First-principles data

crystal, symmetry, theory, result
HgBr2, Cmc21, r2SCAN+rVV10, electron mass (along c) 0.33 m_e; electron mass (along b) 0.36 m_e; electron mass (along a) 0.53 m_e
Al₂KBr₇, "P2₁/c, #14", r2SCAN+rVV10, electron mass (at 8° from [101]) 0.41 m_e; electron mass (along b) 0.43 m_e; electron mass (at 13° from [10−1]) 0.47 m_e
Nb₂MnS₆, "C2/m, #12", r2SCAN+rVV10, electron mass (along b) 0.10 m_e; electron mass (at 11° from the normal to the ab plane) 0.57 m_e; electron mass (at 11° from a) 2.5 m_e
C₂H₁₈N₈O₈P₂, "P-1, #2", r2SCAN+rVV10, electron mass (at 8° from the normal to the ab plane) 0.65 m_e; electron mass (at 3° from [110]) 0.90 m_e; electron mass (at 8° from [1−10]) 1.0 m_e